DFT results

Q: What does SevenNet-l3i5 (machine-learned potential) give for Cd2SnO4 in Fd-3m?
A: The cell volume (Z = 8) is 812.2 Å³ and the volume per atom is 14.50 Å³.

Task: estimate the PBEsol+D3 result for MgGeAs2 in P-4m2.
Answer: unit cell volume (Z = 1) 96.12 Å³

Q: What does PBEsol give for Ta5WCo4 in P4/mmm, No. 123?
A: The unit cell volume (10 atoms) is 143.6 Å³.

Task: estimate the HSE06 result for La2Ta2(PO4)4(SO4)(SeO4) in P1, No. 1.
Answer: cell volume V 546.0 Å³, number of formula units Z 1 and volume per atom 16.06 Å³